Calculated properties

We ran r2SCAN on Sc₃IrPd₂ [P4/mmm] and found that its ρλ figure of merit along the worst transport axis is 12.7 ×10⁻¹⁶ Ω m².

When Sc₈Ge₃SiTe₄ [R-3m] is calculated with r2SCAN, the partial DOS of Sc 3d states at E_F per eV and Sc atom is 0.17, the partial DOS of Ge 4s states at E_F per eV and Ge atom is 0.00, the partial DOS of Ge 4p states at E_F per eV and Ge atom is 0.11, the partial DOS of Si 3p states at E_F per eV and Si atom is 0.099, the partial DOS of Te 5s states at E_F per eV and Te atom is 0.001 and the partial DOS of Te 5p states at E_F per eV and Te atom is 0.068.